When Co₂PbSb (Amm2, orthorhombic) is calculated with DFT (PBE), the unit cell volume (Z = 2) is 144.0 Å³. When RuMoSi₄C₆ (P3m1, trigonal) is calculated with PET-OMat-S (machine-learned potential), the unit cell volume is 133.0 Å³ and the number of atoms in the cell is 12. We ran HSEsol on AgCu₅ (Pmmm, orthorhombic) and found that its unit cell volume is 74.59 Å³ and its number of atoms in the cell is 6. When half-Heusler TiIrSb (F4̄3m, cubic) is calculated with r2SCAN meta-GGA, the unit cell volume is 231.1 Å³, the number of formula units Z is 4 and the volume per atom is 19.26 Å³. When HfPd₆Au₂ (P4₂/mnm, tetragonal) is calculated with r2SCAN meta-GGA, the unit cell volume (Z = 2) is 285.7 Å³. We ran r2SCAN+U on MnTcO3 (P-1) and found that its unit cell volume is 112.2 Å³, its number of formula units Z is 2 and its volume per atom is 11.22 Å³. We ran DFT (PBEsol) on Ba₂BiNbO₆ (P4/mmm, tetragonal) and found that its unit cell volume (Z = 1) is 155.4 Å³ and its volume per atom is 15.54 Å³. When ZnSiSb₂ (I4̄2d, tetragonal) is calculated with DFT (PBEsol), the unit cell volume (16 atoms) is 432.8 Å³. When ordered Ba₀.₅Sr₀.₅HfO₃ (P4/mmm, tetragonal) is calculated with DFT (PBEsol), the unit cell volume is 142.0 Å³ and the number of atoms in the cell is 10. We ran MACE-MPA-0 (machine-learned potential) on B1 ZnO and found that its unit cell volume is 81.43 Å³ and its number of atoms in the cell is 8. When HfNbO₄ (R3̄m, rhombohedral) is calculated with DFT (PBE), the unit cell volume (hexagonal axes) is 193.5 Å³, the number of atoms in the cell is 18 and the volume per atom is 10.75 Å³. When CeRh₃B₂ (P6/mmm, hexagonal) is calculated with r2SCAN meta-GGA, the unit cell volume (Z = 1) is 79.92 Å³. When fcc Cu is calculated with AM05, the unit cell volume is 45.41 Å³, the number of atoms in the cell is 4 and the volume per atom is 11.35 Å³. We ran HSE06 hybrid DFT on Zr₃Al (P6₃/mmc, hexagonal) and found that its unit cell volume is 168.6 Å³ and its number of formula units Z is 2. When Sc4Co (I4/m) is calculated with r2SCAN meta-GGA, the unit cell volume (10 atoms) is 209.6 Å³ and the volume per atom is 20.96 Å³. When zinc-blende GaSb (F-43m) is calculated with DFT (PBE), the unit cell volume (8 atoms) is 240.3 Å³.